DFT-r2SCAN run on GeC (R-3m, rhombohedral), -1.5% biaxial strain in the (10-10) plane finished: strain normal to the (10-10) plane = 0.420 %